First-principles data

1. LaPd<sub>4</sub>As<sub>2</sub> (Cmmm, orthorhombic): r2SCAN E<sub>hull</sub> 56 meV per atom, cohesive energy (E<sub>coh</sub>) 4.50 eV atom⁻¹, density of states at the Fermi level 0.42 per eV per atom, bare electronic specific heat coefficient γ 6.93 mJ/(mol K²), theoretical density 9.23 g/cm^3
2. V<sub>3</sub>Ni<sub>2</sub>Pd<sub>2</sub>As<sub>4</sub> (Pm, monoclinic): r2SCAN E<sub>hull</sub> 46 meV per atom, cohesive energy (E<sub>coh</sub>) 4.36 eV atom⁻¹, density of states at the Fermi level 0.49 per eV per atom, bare electronic specific heat coefficient γ 12.6 mJ/(mol K²), theoretical density 7.77 g/cm^3
3. Ta<sub>2</sub>V<sub>3</sub> (Fmmm, orthorhombic): PBEsol+DMFT Sommerfeld coefficient 20.415 mJ/(mol K²)
4. Ag2ZnGeTe4 (I-4): r2SCAN+rVV10 C<sub>V</sub>,m at 50 K 97.6 J/(mol K), C<sub>V</sub>,m at 100 K 155.2 J/(mol K), C<sub>V</sub>,m at 200 K 185.6 J/(mol K), C<sub>V</sub>,m at 298 K 192.8 J/(mol K), C<sub>V</sub>,m at 600 K 197.6 J/(mol K), C<sub>V</sub>,m at 1000 K 199.2 J/(mol K)
5. VIr<sub>2</sub>Zn (P4/mmm, tetragonal), (001) biaxial strain, ε = -1%: PBEsol+DMFT Sommerfeld coefficient 9.040 mJ/(mol K²)
6. VP<sub>2</sub> (P6/mmm, hexagonal): PBEsol+DMFT Sommerfeld coefficient 9.474 mJ/(mol K²)
7. Ti4Nb2Zn3C3 (C2/c): r2SCAN E<sub>hull</sub> 65 meV per atom, cohesive energy (E<sub>coh</sub>) 5.48 eV atom⁻¹, density of states at the Fermi level 0.46 per eV per atom, bare electronic specific heat coefficient γ 13.0 mJ/(mol K²), theoretical density 6.13 g/cm^3
8. a-SiO<sub>x</sub>N<sub>y</sub> (N/(N+O) = 0.23): r2SCAN+rVV10 (remark: a learned potential made the glass; the cells have voids) S<sub>vib</sub>(300 K) 1.50 k_B per atom, ZPVE 107 meV per atom
9. GdRh<sub>3</sub>C (Pm-3m, cubic): PBEsol+DMFT Sommerfeld coefficient 1.505 mJ/(mol K²)
10. MoAl (Cmcm, orthorhombic): PBEsol+DMFT Sommerfeld coefficient 3.798 mJ/(mol K²)
11. amorphous Hf53Zr47 oxide: r2SCAN+rVV10 (remark: a learned potential made the glass) S<sub>vib</sub>(300 K) 2.36 k_B per atom, ZPVE 67.8 meV per atom
12. Nb3GaCN (P-3m1): r2SCAN E<sub>hull</sub> 92 meV per atom, cohesive energy (E<sub>coh</sub>) 6.51 eV atom⁻¹, density of states at the Fermi level 0.38 per eV per atom, bare electronic specific heat coefficient γ 5.40 mJ/(mol K²), theoretical density 7.87 g/cm^3